| Formula | Space group | System | Method | Remark | Result |
|---|---|---|---|---|---|
| Sr₂GaGeN | P2₁/m, No. 11 | Gd-for-Sr substitution (Gd_Sr), 2e site (0.2, 0.25, 0.97) | HSE06 | 4f levels left out | donor level (+/0) above E_v 0.47 eV; donor level (+/0) below E_c 0.02 eV |
| SrLaMgTaO6 | Pc | Co on Mg's site | HSE06 | - | triple donor level (3+/2+) above E_v 0.18 eV; triple donor level (3+/2+) below E_c 5.62 eV; double donor level (2+/+) above E_v 0.89 eV; double donor level (2+/+) below E_c 4.92 eV; donor level (+/0) above E_v 1.59 eV; donor level (+/0) below E_c 4.21 eV |